{"formula": "orthorhombic BeZn2S3", "sg": "Imm2", "case": "under 3 GPa pressure", "xc": "DFT-r2SCAN", "first-shell Be bond distance (max.) [Å]": 2.142, "ΔV/V [%]": -3.279}